| formula | space group | theory | volume [Å³/atom] |
|---|---|---|---|
| Ba₃Au₂Zn | #62 | r2SCAN | 34.7 |